Calculated properties

r2SCAN predicts that the (0001) facet of Al₆WO₁₂ (space group R3̄) has a surface energy per unit area of 0.59 J/m2. r2SCAN predicts that Hf₆Ni₁₆Si₇ (space group Fm3̄m) has an unscreened Drude plasma energy of 2.10 eV, a lowest bulk plasmon energy of 19.31 eV, a total solar absorptance of an opaque surface of 43 %, a visible light transmission (VLT) through a 10 nm film of 21 % and an average interband ε₂ between 800 and 2500 nm of 43. r2SCAN+rVV10 predicts that Y₇FeCl₁₂ (space group R3̄) has a C11 of 44.0 GPa, a C12 of 19.9 GPa, a C13 of 13.4 GPa, a C33 of 23.1 GPa, a C44 of 14.5 GPa and a C14 of 5.0 GPa. PBE0 predicts that MgCuF₄ (space group P2₁/c) has a largest local spin magnetic moment μ_spin of 0.847 Bohr magnetons. r2SCAN+rVV10 with HSE06 band edges predicts that BaSrTi₂O₆ (100) [perovskite (110)] on top of CaF₂ (110) has a ΔEv (film relative to the substrate) of 3.90 eV and a ΔEc (film relative to the substrate) of -2.29 eV. r2SCAN with HSE06 band edges predicts that a missing Mg atom in Mg₂Si₂As₃P (space group C2) (at the defect's most favorable μ limit) has a formation energy in the +2 charge state with the Fermi level at the valence band maximum of 2.21 eV, a formation energy in the 0 charge state with the Fermi level at the valence band maximum of 2.61 eV, a formation energy in the -1 charge state with the Fermi level at the valence band maximum of 3.13 eV and a formation energy in the -2 charge state with the Fermi level at the valence band maximum of 3.78 eV. r2SCAN gives MgGa₂Se₄ (space group P4̄2m) a lowest optical phonon frequency at Γ (imaginary shown as negative) of 81.45 cm^-1, an orientation-averaged phonon thermal conductivity at 300 K of 10.61 W/m·K, a κ_lat ⊥ c at 300 K of 12.74 W/m·K, a lattice thermal conductivity parallel to c (300 K) of 6.366 W/m·K and an isotropic average of the lattice thermal conductivity tensor at 300 K in the absence of isotopic disorder of 11.06 W/m·K. r2SCAN+rVV10 gives Y₂MgSe₄ (space group Pnma) a theoretical E_gap of 2.43 eV. DD-RSH-CAM gives substitutional Mg on the In site in InNbO₄ (space group C2/m) a (+/0) thermodynamic transition level above the valence band edge of 1.94 eV, a donor ionization energy (+/0) of 4.56 eV, an acceptor ionization energy (0/-) of 2.09 eV and a (0/-) thermodynamic transition level below the conduction band edge of 4.41 eV. HSE06+SOC predicts that holes in 2H-MoS2 (space group P63/mmc) has a largest ratio of power factor to scattering time at 300 K of 3.6 ×10¹⁰ W/(m K² s), a largest ratio of power factor to scattering time at 600 K of 11 ×10¹⁰ W/(m K² s) and a largest ratio of power factor to scattering time at 900 K of 19 ×10¹⁰ W/(m K² s). optB88-vdW predicts that CClN (space group I4mm) (remark: doubtful) has a mh* (harmonic average over directions) of 1.579 mₑ. r2SCAN shifted to the HSE06 gap predicts that Ca2FeH6 (space group Fm-3m) has a threshold energy for direct absorption of 10 per micrometer of 5.37 eV, an α_direct at λ = 589 nm of 0.00 per μm and a maximum theoretical PV efficiency for a 0.5-micrometer-thick absorber (direct absorption only) of 0.0 %. r2SCAN gives BaSrZn₅ (space group Pnma) a worst-axis ρ0λ of 48.3 ×10⁻¹⁶ Ω m². r2SCAN predicts that ordered CuTe₀.₇₅Se₀.₂₅ (space group Pmm2) has a bulk elastic modulus of 26 GPa. r2SCAN gives Co2NiAl4 (space group R-3m) a bulk elastic modulus of 159 GPa. r2SCAN+rVV10 predicts that Ba2CaGa2As4 (space group C2/m) (at 300 K) has a median velocity of phonons carrying heat along the worst-conducting direction of 1.4 km s⁻¹ and a median heat-carrier lifetime in the least thermally conductive direction of 13 ps. r2SCAN gives the (111) facet of Ni₄N (space group Pm3̄m) (top layer N, then 4 Ni) a vacuum work function of 5.46 eV. PET-OMat-S (machine-learned potential) gives YSc₂InN₄ (space group Cm) a volume per atom of 12.7 Å^3/atom. PBEsol gives GaAlInB₂N₅ (space group Cm) (-2.4% (001) biaxial strain, out-of-plane dimension fixed) a lowest optical phonon frequency at Γ (imaginary shown as negative) of 109.9 cm^-1, a relative permittivity εr (electronic contribution, averaged over directions) of 5.857 and a mean long-wavelength refractive index of 2.420. r2SCAN gives SrCl₂F₂ (space group C2/m) a m*_DOS (electrons) of 3.6 mₑ, a Nc at 300 K of 1.7e+20 per cm³, a ΔE to next CB of 3.26 eV, a hole effective mass mh* of 4.2 mₑ, a density of states effective mass of holes of 11 mₑ and a Nv at 300 K of 9e+20 per cm³. r2SCAN predicts that Cu₃Sn₂Sb (space group P4/mmm) (remark: doubtful) has a c-axis lattice parameter of 11.31 Å. r2SCAN predicts that GeIrO₄ (space group P2/m) has a formation enthalpy of -1.15 eV per atom. HSE06 gives NiAs-type MgTe (ε_biax = +1% in the (0001) plane) a theoretical E_gap of 1.39 eV. As measured, unstrained MgTe (phase not stated) has a band gap of 3.6 eV. mBEEF gives MgScIrPt (space group F4̄3m) a volume per atom of 15.8 Å^3/atom. r2SCAN gives the (101̄0) facet of HoCd₂ (space group P6/mmm) (top layer Cd, then Ho) an isotropic part of the surface stress tensor (positive for tension) of 1.9 N/m. r2SCAN+rVV10 gives Ba₂Sr₃CaS₆ (space group C2/m) a C44 of 40.9 GPa, a C55 of 41.5 GPa, a C66 of 32.5 GPa, a C15 of -12.5 GPa, a C25 of 11.8 GPa and a C35 of -0.4 GPa. r2SCAN predicts that Y3NbPt12 (space group P4/mmm) has an Y 4d partial density of states at the Fermi level per eV per Y atom of 0.13, a Nb 4d partial density of states at the Fermi level per eV per Nb atom of 0.21 and a Pt 5d partial density of states at the Fermi level per eV per Pt atom of 0.46. r2SCAN+rVV10 predicts that SnGe₂Te₃ (space group P3̄m1) has a N(EF) with SOC of 0.002 per eV per atom. r2SCAN+U predicts that Sr3NiInO6 (space group P21/c) has a hole eff. mass (b direction) of 4.6 mₑ, a mh at 3° to the (100) plane normal of 5.5 mₑ and a mh* (3° from c) of 8.3 mₑ. r2SCAN+rVV10 gives SnTe (space group Pm-3m) a Sn 5s partial density of states at the Fermi level per eV per Sn atom of 0.16, a Sn 5p partial density of states at the Fermi level per eV per Sn atom of 0.31, a Te 5s partial density of states at the Fermi level per eV per Te atom of 0.013 and a Te 5p partial density of states at the Fermi level per eV per Te atom of 0.88. r2SCAN predicts that BaPdPt₂Si₂ (space group P3̄m1) has a N(EF) with SOC of 0.49 per eV per atom. r2SCAN+rVV10 with HSE06 band edges gives Sc on Mg's site in Rb2Mg5As4 (space group Cmcm) (site 8f at 0 0.36 0.61, in the growth that favours it most) (remark: further charges may be stable) a formation energy (EF = Eg/2) of 0.49 eV.